Computed values

CTe2 in P42/mnm, at 0.5 GPa; PBEsol+D3(BJ); average volume per atom 27.2 Å³/atom